Formula & Symmetry & Functional & Remark & Result \\
\hline
IrAsS & Pca21 & r2SCAN & - & volume of the unit cell (12 atoms) 196.2 Å³; volume per atom 16.35 Å³ \\
NiCdO3 & No. 194 & r2SCAN+U & - & volume of the unit cell 107.4 Å³; number of atoms in the cell 10 \\
LiSi2P3 & No. 44 & HSE06 & - & volume of the unit cell 226.5 Å³; number of formula units Z 2 \\
PdAu2 & Fmmm & r2SCAN & - & volume of the unit cell 200.0 Å³; number of formula units Z 4 \\
Sn4Si & No. 166 & GFN1-xTB (tight binding) & - & volume of the unit cell (hexagonal axes) 942.3 Å³; number of formula units Z 6; volume per atom 31.41 Å³ \\
Co2ZrSi2 & No. 139 & r2SCAN & - & volume of the unit cell (Z = 2) 132.8 Å³ \\
TaCo2Sb2 & P-3m1 & optB86b-vdW & - & volume of the unit cell (5 atoms) 101.1 Å³; volume per atom 20.21 Å³ \\
PtNi3GeSi3 & Pm & PBEsol & - & volume of the unit cell 103.5 Å³; number of atoms in the cell 8 \\
cubic perovskite CdCsF3 & No. 221 & PBE & - & volume of the unit cell (5 atoms) 94.45 Å³ \\
NaNdW2O8 & I-4 & r2SCAN & - & volume of the unit cell 321.8 Å³; number of formula units Z 2 \\
NaInW2O8 & P2/c & r2SCAN+rVV10 & - & volume of the unit cell (24 atoms) 291.4 Å³ \\
AuAgSc & No. 107 & HSE06 & - & volume of the unit cell 111.1 Å³; number of formula units Z 2 \\
Nb2LuK3O8 & No. 164 & r2SCAN+D3(BJ)-ATM & - & volume of the unit cell 236.2 Å³; number of atoms in the cell 14 \\
fcc Li & - & PBEsol & - & volume of the unit cell (4 atoms) 80.31 Å³; volume per atom 20.08 Å³ \\
SnSSe & No. 12 & PBE+D3(BJ) & - & volume of the unit cell (12 atoms) 287.8 Å³ \\
Ga2AlTe4 & Aem2 & PBEsol & - & volume of the unit cell (Z = 4) 862.5 Å³ \\
AlCl3 & No. 12 & PET-OMATPES (a learned potential that was trained on r2SCAN), at its own relaxed structure and not DFT's & - & volume of the unit cell 373.1 Å³; number of atoms in the cell 16; volume per atom 23.32 Å³ \\
In2Pd8S & No. 123 & r2SCAN & - & volume of the unit cell (11 atoms) 174.1 Å³ \\
SnGaY & No. 189 & PBEsol & - & volume of the unit cell (9 atoms) 202.7 Å³ \\
In2AlAs3 & Cmcm & PBEsol & - & volume of the unit cell 509.3 Å³; number of atoms in the cell 24 \\
InHf2B2 & No. 65 & r2SCAN+SOC & - & volume of the unit cell (Z = 2) 148.0 Å³ \\
Ru4MnZr5 & No. 123 & r2SCAN & - & volume of the unit cell 175.7 Å³; number of formula units Z 1 \\
ordered HfS1.75Se0.25 & No. 156 & PET-MAD-S 1.6+D3(BJ) (machine-learned potential) & - & volume of the unit cell (12 atoms) 272.4 Å³ \\
Sn5PbTe6 & No. 12 & TM & doubtful: the cell isn't fully relaxed & volume of the unit cell (Z = 2) 755.4 Å³ \\